DFT results

1. AlMoO3 in R-3, rhombohedral: DFT-HSE06 theoretical min. direct gap 3.00 eV, density ρ 5.81 g/cm3